DFT (PBEsol) run on NbMnAs (#189) (remark: not the ground state; doubtful: the cell's symmetry or starting geometry may have kept it from a lower structure) finished: magnetization M = 0.47 μB per atom
HSE06 hybrid DFT run on Nb₄CrFeB₄ (#83) finished: magnetization M = 0.22 μB per atom
PBE+D3 run on GdScO₃ (#62) (remark: in its own antiferromagnetic order) finished: magnetization M = 0.00 μB per atom
r2SCAN+U run on BaFe4O4(AsO4)2 (R3m) finished: magnetization M = 0.00 μB per atom
r2SCAN meta-GGA run on NaPF₆ (#225) finished: magnetization M = 0.00 μB per atom
HSE06 hybrid DFT run on Ag2Cu2O3 (I41/amd) (remark: doubtful) finished: magnetization M = 0.29 μB per atom
r2SCAN+rVV10 run on Ti₃AlP₄ (#156) finished: magnetization M = 0.00 μB per atom
B3LYP run on UAs₂ (#129) (remark: in its own antiferromagnetic order) finished: magnetization M = 0.00 μB per atom
r2SCAN+U run on BaNi₃O₇ (#148) finished: magnetization M = 0.00 μB per atom
r2SCAN+rVV10 run on SrAl₂S₄ (#166) finished: magnetization M = 0.00 μB per atom
r2SCAN meta-GGA run on NiCu (#59) finished: magnetization M = 0.23 μB per atom
HSE06+D3 run on MgAl₂Se₄ (#166) finished: magnetization M = 0.00 μB per atom
r2SCAN meta-GGA run on Ba₄HfN₄ (#2) finished: magnetization M = 0.00 μB per atom
r2SCAN+U run on NaW₇O₁₇(PO₄)₂ (#1) finished: magnetization M = 0.01 μB per atom
PBEsol0 run on CsCrTeO₆ (#149), at 5 GPa finished: magnetization M = 0.11 μB per atom
r2SCAN meta-GGA run on BaTcO₃ (#221) finished: magnetization M = 0.00 μB per atom
r2SCAN meta-GGA run on K₂ScPuO₆ (#225) finished: magnetization M = 0.00 μB per atom
r2SCAN+U+rVV10 run on AgCrI₄ (#12) finished: magnetization M = 0.50 μB per atom
HSE06 hybrid DFT run on Be7C2N2 (P-4m2) finished: magnetization M = 0.00 μB per atom
r2SCAN meta-GGA run on WCo₄Ni₁₅ (#123) finished: magnetization M = 0.00 μB per atom
r2SCAN+U run on Ba₃TiTa₂O₉ (#2) finished: magnetization M = 0.00 μB per atom
r2SCAN meta-GGA run on Sc12Co5Sn (Immm) finished: magnetization M = 0.02 μB per atom
r2SCAN meta-GGA run on BaNi₂Fe₂N₄ (#11) (remark: the magnetic order is undecided) finished: magnetization M = 0.07 μB per atom
r2SCAN meta-GGA run on Rb3Ba2NpO6 (C2/m) finished: magnetization M = 0.17 μB per atom